r2SCAN run on Hf1 Mo4 Ta5 (space group #123) finished: N(E_F) with SOC = 0.89 per eV per atom
r2SCAN run on Cr1 Fe2 N1 Pt1 (space group #123) finished: d(log moment)/d(log volume) = 0.88, incompressibility K = 183 GPa
r2SCAN run on Ba3 C4 Ir1 (space group #12) (remark: metallic, and in good metals electrons carry most of the heat) finished: B/G = 2.81, longitudinal acoustic velocity = 3.38 km s⁻¹, sound velocity v_T (shear mode) = 1.66 km s⁻¹, Debye-averaged speed of sound = 1.86 km s⁻¹, θ_D = 198 K, κ_min = 0.47 W m⁻¹ K⁻¹
r2SCAN run on Ca2MgRuO6 (space group P21/c), at 600 K finished: lattice thermal conductivity (k_L) = 2.8 W m⁻¹ K⁻¹, k_L (no isotope scattering) = 2.8 W m⁻¹ K⁻¹, lattice thermal conductivity including grain-boundary scattering (100 nm grains) = 2.4 W m⁻¹ K⁻¹, phonon thermal diffusivity D_ph = 0.82 mm²/s, volumetric heat capacity at constant volume = 3.41 MJ/(m³ K), heat-capacity-weighted anharmonic phonon linewidth as a percentage of frequency = 4.7
r²SCAN+U run on O4 Ti1 V1 (space group #31) finished: V NQCC (absolute value) = 7.88 MHz, highest V NQR frequency = 1.69 MHz
r2SCAN run on NASICON-type Na4Zr2Ge3O12 finished: in-plane (ab) hole effective mass = 2.1 mₑ, hole effective mass along the c axis = 7.2 mₑ
r²SCAN+rVV10 run on Au2 Si1 Te3 (space group #9) finished: average partial charge on gold by Bader partitioning = -0.18 e, average partial charge on silicon by Bader partitioning = 0.76 e, average partial charge on tellurium by Bader partitioning = -0.13 e
r²SCAN with spin–orbit coupling run on Ca1 Sn1 Sr1 (space group #62), positive charge carriers (holes) (remark: The undoped crystal's own electrons and holes change the coefficient by 10 μV/K or more up to 10¹⁸ per cm³ at 600 K and up to 10¹⁹ at 900 K, and the second set's often at heavier doping and lower temperature too. Those values, of which some even have their sign reversed, hang on the gap, and on giving electrons and holes the same relaxation time. r2SCAN usually makes a gap too narrow. HSE06 gives these bands a gap of 0.64 eV) finished: Seebeck coefficient (1e+18 cm⁻³ doping, 900 K) = -175 μV/K, Seebeck coefficient (1e+19 cm⁻³ doping, 900 K) = 249 μV/K, Seebeck coefficient (1e+20 cm⁻³ doping, 900 K) = 264 μV/K, Seebeck coefficient (1e+21 cm⁻³ doping, 900 K) = 118 μV/K